We ran HSE06 with spin–orbit coupling on positive charge carriers (holes) in GaF₂ (#15) and found that its peak thermoelectric power factor per relaxation time at 300 K is 8.7 ×10¹⁰ W/(m K² s), its peak thermoelectric power factor per relaxation time at 600 K is 18 ×10¹⁰ W/(m K² s) and its peak thermoelectric power factor per relaxation time at 900 K is 25 ×10¹⁰ W/(m K² s).
We ran r2SCAN with spin–orbit coupling on conduction electrons in Hf₂Ru₃Sb₂ (#160) (remark: The undoped crystal's own electrons and holes change the coefficient by 10 μV/K or more up to 10¹⁹ per cm³ at 600 K and up to 10²⁰ at 900 K, and the second set's often at heavier doping and lower temperature too. Those values, of which some even have their sign reversed, hang on the gap, and on giving electrons and holes the same relaxation time. HSE06 gives these bands a gap of 1.05 eV) and found that its peak thermoelectric power factor per relaxation time at 300 K is 39 ×10¹⁰ W/(m K² s), its peak thermoelectric power factor per relaxation time at 600 K is 50 ×10¹⁰ W/(m K² s) and its peak thermoelectric power factor per relaxation time at 900 K is 51 ×10¹⁰ W/(m K² s).
We ran r2SCAN with spin–orbit coupling on positive charge carriers (holes) in AsS₂ (#4) and found that its peak thermoelectric power factor per relaxation time at 300 K is 5.7 ×10¹⁰ W/(m K² s), its peak thermoelectric power factor per relaxation time at 600 K is 14 ×10¹⁰ W/(m K² s) and its peak thermoelectric power factor per relaxation time at 900 K is 19 ×10¹⁰ W/(m K² s).
When positive charge carriers (holes) in AlV₃O₉ (#15) is calculated with HSE06 with spin–orbit coupling (remark: The holes are so heavy that they may hop rather than move in bands, which the calculation assumes), the peak thermoelectric power factor per relaxation time at 300 K is 9.8 ×10¹⁰ W/(m K² s), the peak thermoelectric power factor per relaxation time at 600 K is 11 ×10¹⁰ W/(m K² s) and the peak thermoelectric power factor per relaxation time at 900 K is 11 ×10¹⁰ W/(m K² s).
We ran r2SCAN with spin–orbit coupling on conduction electrons in CuAlTeS (#9) and found that its peak thermoelectric power factor per relaxation time at 300 K is 11 ×10¹⁰ W/(m K² s), its peak thermoelectric power factor per relaxation time at 600 K is 31 ×10¹⁰ W/(m K² s) and its peak thermoelectric power factor per relaxation time at 900 K is 59 ×10¹⁰ W/(m K² s).
We ran r2SCAN with spin–orbit coupling on conduction electrons in BaGaSnH (#156) (remark: The undoped crystal's own electrons and holes change the coefficient by 10 μV/K or more up to 10¹⁸ per cm³ at 900 K, and the second set's often at heavier doping and lower temperature too. Those values hang on the gap, and on giving electrons and holes the same relaxation time. r2SCAN usually makes a gap too narrow. HSE06 gives these bands a gap of 0.69 eV) and found that its peak thermoelectric power factor per relaxation time at 300 K is 18 ×10¹⁰ W/(m K² s), its peak thermoelectric power factor per relaxation time at 600 K is 49 ×10¹⁰ W/(m K² s) and its peak thermoelectric power factor per relaxation time at 900 K is 85 ×10¹⁰ W/(m K² s).
We ran r2SCAN with spin–orbit coupling on conduction electrons in andalusite (Al₂SiO₅) and found that its peak thermoelectric power factor per relaxation time at 300 K is 2.8 ×10¹⁰ W/(m K² s), its peak thermoelectric power factor per relaxation time at 600 K is 7.9 ×10¹⁰ W/(m K² s) and its peak thermoelectric power factor per relaxation time at 900 K is 14 ×10¹⁰ W/(m K² s).
We ran r2SCAN with spin–orbit coupling on electrons in BaGa2As2O7 (R32) and found that its peak thermoelectric power factor per relaxation time at 300 K is 14 ×10¹⁰ W/(m K² s), its peak thermoelectric power factor per relaxation time at 600 K is 23 ×10¹⁰ W/(m K² s) and its peak thermoelectric power factor per relaxation time at 900 K is 25 ×10¹⁰ W/(m K² s).
We ran r2SCAN with spin–orbit coupling on conduction electrons in CaMg₂SbAs (#156) and found that its peak thermoelectric power factor per relaxation time at 300 K is 20 ×10¹⁰ W/(m K² s), its peak thermoelectric power factor per relaxation time at 600 K is 51 ×10¹⁰ W/(m K² s) and its peak thermoelectric power factor per relaxation time at 900 K is 82 ×10¹⁰ W/(m K² s).
We ran r2SCAN with spin–orbit coupling on positive charge carriers (holes) in RbNaO (#129) and found that its peak thermoelectric power factor per relaxation time at 300 K is 17 ×10¹⁰ W/(m K² s), its peak thermoelectric power factor per relaxation time at 600 K is 30 ×10¹⁰ W/(m K² s) and its peak thermoelectric power factor per relaxation time at 900 K is 31 ×10¹⁰ W/(m K² s).
We ran r2SCAN with spin–orbit coupling on holes in CaCuAsO4 (Imma) and found that its peak thermoelectric power factor per relaxation time at 300 K is 8.8 ×10¹⁰ W/(m K² s), its peak thermoelectric power factor per relaxation time at 600 K is 20 ×10¹⁰ W/(m K² s) and its peak thermoelectric power factor per relaxation time at 900 K is 26 ×10¹⁰ W/(m K² s).
When holes in AuAlTe2 (Pccm) is calculated with HSE06 with spin–orbit coupling, the peak τ-scaled power factor σS²/τ at 300 K under the constraint abs(S) ≥ 100 μV K⁻¹ is 3.2 ×10¹⁰ W/(m K² s) and the peak τ-scaled power factor σS²/τ at 600 K under the constraint abs(S) ≥ 100 μV K⁻¹ is 12 ×10¹⁰ W/(m K² s).
We ran r2SCAN with spin–orbit coupling on positive charge carriers (holes) in (NH₄)₂NaGaF₆ (#225) (remark: The holes are so heavy that they may hop rather than move in bands, which the calculation assumes) and found that its peak thermoelectric power factor per relaxation time at 300 K is 20 ×10¹⁰ W/(m K² s), its peak thermoelectric power factor per relaxation time at 600 K is 20 ×10¹⁰ W/(m K² s) and its peak thermoelectric power factor per relaxation time at 900 K is 18 ×10¹⁰ W/(m K² s).
When holes in LaAg2BiS4 (P2/m) is calculated with r2SCAN with spin–orbit coupling (remark: The undoped crystal's own electrons and holes change the coefficient by 10 μV/K or more up to 10¹⁹ per cm³ at 900 K, and the second set's often at heavier doping and lower temperature too. Those values hang on the gap, and on giving electrons and holes the same relaxation time. r2SCAN usually makes a gap too narrow. HSE06 gives these bands a gap of 1.05 eV), the peak thermoelectric power factor per relaxation time at 300 K is 28 ×10¹⁰ W/(m K² s), the peak thermoelectric power factor per relaxation time at 600 K is 63 ×10¹⁰ W/(m K² s) and the peak thermoelectric power factor per relaxation time at 900 K is 85 ×10¹⁰ W/(m K² s).
We ran r2SCAN with spin–orbit coupling on conduction electrons in monoclinic RbH₂PO₄ (#11) and found that its peak thermoelectric power factor per relaxation time at 300 K is 2.9 ×10¹⁰ W/(m K² s), its peak thermoelectric power factor per relaxation time at 600 K is 8.2 ×10¹⁰ W/(m K² s) and its peak thermoelectric power factor per relaxation time at 900 K is 15 ×10¹⁰ W/(m K² s).
When conduction electrons in PdPtS₂ (#47) is calculated with HSE06 with spin–orbit coupling, the peak τ-scaled power factor σS²/τ at 300 K under the constraint abs(S) ≥ 100 μV K⁻¹ is 7.9 ×10¹⁰ W/(m K² s).
We ran r2SCAN with spin–orbit coupling on conduction electrons in PbGaO(BO₃) (#62) and found that its peak thermoelectric power factor per relaxation time at 300 K is 17 ×10¹⁰ W/(m K² s), its peak thermoelectric power factor per relaxation time at 600 K is 31 ×10¹⁰ W/(m K² s) and its peak thermoelectric power factor per relaxation time at 900 K is 41 ×10¹⁰ W/(m K² s).
When positive charge carriers (holes) in Mg₂TeSe (#122) is calculated with r2SCAN with spin–orbit coupling, the peak thermoelectric power factor per relaxation time at 300 K is 10 ×10¹⁰ W/(m K² s), the peak thermoelectric power factor per relaxation time at 600 K is 23 ×10¹⁰ W/(m K² s) and the peak thermoelectric power factor per relaxation time at 900 K is 29 ×10¹⁰ W/(m K² s).
When conduction electrons in Cu₂CdSnSe₃S (#8) is calculated with HSE06 with spin–orbit coupling, the peak thermoelectric power factor per relaxation time at 300 K is 1.2 ×10¹⁰ W/(m K² s), the peak thermoelectric power factor per relaxation time at 600 K is 3.3 ×10¹⁰ W/(m K² s) and the peak thermoelectric power factor per relaxation time at 900 K is 8.2 ×10¹⁰ W/(m K² s).
We ran r2SCAN with spin–orbit coupling on positive charge carriers (holes) in OsSi₂ (#12) (remark: The undoped crystal's own electrons and holes change the coefficient by 10 μV/K or more up to 10²⁰ per cm³ at 300 K, up to 10²⁰ at 600 K and up to 10²¹ at 900 K, and the second set's often at heavier doping and lower temperature too. Those values hang on the overlap, and on giving electrons and holes the same relaxation time. HSE06 gives these bands a gap of 0.24 eV) and found that its peak thermoelectric power factor per relaxation time at 300 K is 10 ×10¹⁰ W/(m K² s), its peak thermoelectric power factor per relaxation time at 600 K is 25 ×10¹⁰ W/(m K² s) and its peak thermoelectric power factor per relaxation time at 900 K is 38 ×10¹⁰ W/(m K² s).
We ran HSE06 with spin–orbit coupling on positive charge carriers (holes) in ZnSnF₄ (#2) and found that its peak thermoelectric power factor per relaxation time at 300 K is 10 ×10¹⁰ W/(m K² s), its peak thermoelectric power factor per relaxation time at 600 K is 20 ×10¹⁰ W/(m K² s) and its peak thermoelectric power factor per relaxation time at 900 K is 28 ×10¹⁰ W/(m K² s).
When conduction electrons in DyPt₃B (#99) is calculated with HSE06, the peak thermoelectric power factor per relaxation time at 300 K is 0.051 ×10¹⁰ W/(m K² s), the peak thermoelectric power factor per relaxation time at 600 K is 0.10 ×10¹⁰ W/(m K² s) and the peak thermoelectric power factor per relaxation time at 900 K is 0.17 ×10¹⁰ W/(m K² s).
When conduction electrons in Ag₃AsS₄ (#218) is calculated with HSE06 with spin–orbit coupling, the peak thermoelectric power factor per relaxation time at 300 K is 2.1 ×10¹⁰ W/(m K² s), the peak thermoelectric power factor per relaxation time at 600 K is 12 ×10¹⁰ W/(m K² s) and the peak thermoelectric power factor per relaxation time at 900 K is 27 ×10¹⁰ W/(m K² s).
We ran r2SCAN with spin–orbit coupling on electrons in zinc-blende BP (F-43m) and found that its peak thermoelectric power factor per relaxation time at 300 K is 20 ×10¹⁰ W/(m K² s), its peak thermoelectric power factor per relaxation time at 600 K is 50 ×10¹⁰ W/(m K² s) and its peak thermoelectric power factor per relaxation time at 900 K is 89 ×10¹⁰ W/(m K² s).
When electrons in SrS3 (Aea2) is calculated with r2SCAN with spin–orbit coupling, the peak thermoelectric power factor per relaxation time at 300 K is 12 ×10¹⁰ W/(m K² s), the peak thermoelectric power factor per relaxation time at 600 K is 27 ×10¹⁰ W/(m K² s) and the peak thermoelectric power factor per relaxation time at 900 K is 39 ×10¹⁰ W/(m K² s).
We ran r2SCAN with spin–orbit coupling on positive charge carriers (holes) in SrSbSe₂F (#129) (remark: The undoped crystal's own electrons and holes change the coefficient by 10 μV/K or more up to 10¹⁹ per cm³ at 300 K, up to 10¹⁹ at 600 K and up to 10²⁰ at 900 K, and the second set's often at heavier doping and lower temperature too. Those values, of which some even have their sign reversed, hang on the gap, and on giving electrons and holes the same relaxation time. r2SCAN usually makes a gap too narrow. HSE06 gives these bands a gap of 0.06 eV) and found that its peak thermoelectric power factor per relaxation time at 300 K is 5.6 ×10¹⁰ W/(m K² s), its peak thermoelectric power factor per relaxation time at 600 K is 28 ×10¹⁰ W/(m K² s) and its peak thermoelectric power factor per relaxation time at 900 K is 62 ×10¹⁰ W/(m K² s).
We ran r2SCAN with spin–orbit coupling on conduction electrons in MoTeO₆ (#148) and found that its peak thermoelectric power factor per relaxation time at 300 K is 11 ×10¹⁰ W/(m K² s), its peak thermoelectric power factor per relaxation time at 600 K is 29 ×10¹⁰ W/(m K² s) and its peak thermoelectric power factor per relaxation time at 900 K is 49 ×10¹⁰ W/(m K² s).
When positive charge carriers (holes) in HgCd₃S₄ (#215) is calculated with r2SCAN with spin–orbit coupling (remark: The undoped crystal's own electrons and holes change the coefficient by 10 μV/K or more up to 10¹⁸ per cm³ at 900 K, and the second set's often at heavier doping and lower temperature too. Those values hang on the gap, and on giving electrons and holes the same relaxation time. r2SCAN usually makes a gap too narrow. HSE06 gives these bands a gap of 1.65 eV), the peak thermoelectric power factor per relaxation time at 300 K is 16 ×10¹⁰ W/(m K² s), the peak thermoelectric power factor per relaxation time at 600 K is 45 ×10¹⁰ W/(m K² s) and the peak thermoelectric power factor per relaxation time at 900 K is 78 ×10¹⁰ W/(m K² s).
We ran HSE06 with spin–orbit coupling on positive charge carriers (holes) in Nb₂Co₂GaBi (#122) and found that its peak thermoelectric power factor per relaxation time at 300 K is 22 ×10¹⁰ W/(m K² s), its peak thermoelectric power factor per relaxation time at 600 K is 45 ×10¹⁰ W/(m K² s) and its peak thermoelectric power factor per relaxation time at 900 K is 53 ×10¹⁰ W/(m K² s).
When conduction electrons in SrTeO₄ (#60) is calculated with HSE06 with spin–orbit coupling, the peak thermoelectric power factor per relaxation time at 300 K is 3.0 ×10¹⁰ W/(m K² s), the peak thermoelectric power factor per relaxation time at 600 K is 8.2 ×10¹⁰ W/(m K² s) and the peak thermoelectric power factor per relaxation time at 900 K is 14 ×10¹⁰ W/(m K² s).
When positive charge carriers (holes) in orthorhombic perovskite YInO₃ is calculated with HSE06 with spin–orbit coupling, the peak thermoelectric power factor per relaxation time at 300 K is 9.7 ×10¹⁰ W/(m K² s), the peak thermoelectric power factor per relaxation time at 600 K is 25 ×10¹⁰ W/(m K² s) and the peak thermoelectric power factor per relaxation time at 900 K is 35 ×10¹⁰ W/(m K² s).
When positive charge carriers (holes) in CoAuSe₂ (#166) is calculated with HSE06 with spin–orbit coupling, the peak thermoelectric power factor per relaxation time at 300 K is 2.6 ×10¹⁰ W/(m K² s), the peak thermoelectric power factor per relaxation time at 600 K is 9.5 ×10¹⁰ W/(m K² s) and the peak thermoelectric power factor per relaxation time at 900 K is 19 ×10¹⁰ W/(m K² s).